{"formula": "LaYF6", "sg": "P4_2/m", "xc": "r2SCAN", "energy above hull [meV/atom]": 92, "cohesive energy [eV/atom]": 6.07, "density [g/cm³]": 4.87}